DFT results

At the MACE-MPA-0 (machine-learned potential) level, Ca2MgHgBi4 in I-4m2 shows a lowest q = 0 optical phonon frequency ν_opt (minus sign if imaginary) of 18.93 cm-1.